{"formula": "tetragonal Ga4Pd3Sr2Si", "sg": "P-4m2, no. 115", "xc": "r²SCAN", "density ρ [g/cm^3]": 6.72}
{"formula": "orthorhombic ZnCd2O3", "sg": "Imm2, no. 44", "case": "point defect Cd(i)", "xc": "DD-RSH-CAM", "remark": "further charges may be stable", "double donor level (2+/1+) above Ev [eV]": 1.74, "double donor level (2+/1+) below Ec [eV]": 0.04, "donor level (1+/0) above Ev [eV]": 1.77, "donor ionization energy (1+/0) [eV]": 0.01}